{"compound": "Y2Zr3Ir2", "space_group": "#12", "method": "r²SCAN", "principal EFG component Vzz at the Y site [×10²¹ V/m²]": 6.53, "quadrupole asymmetry parameter for yttrium": 0.28}
{"compound": "Sr2Pt6SiAs", "space_group": "R-3m", "method": "r²SCAN", "principal EFG component Vzz at the As site [×10²¹ V/m²]": 0.95, "quadrupole asymmetry parameter for arsenic": 0.00, "modulus of the arsenic nuclear quadrupole coupling e²Qq/h [MHz]": 7.13, "highest NQR transition frequency for As [MHz]": 3.56}
{"compound": "KNa2Sn2Br7", "space_group": "#44", "method": "r2SCAN+rVV10", "E_above_hull [meV/atom]": 60, "cohesive energy of the solid [eV atom⁻¹]": 3.01, "volumetric mass density [g/cm^3]": 3.69, "SOC-corrected formation energy [eV atom⁻¹]": -1.296}
{"compound": "Y3InS6", "space_group": "R3", "method": "WC", "atomic volume [A^3/atom]": 23.9}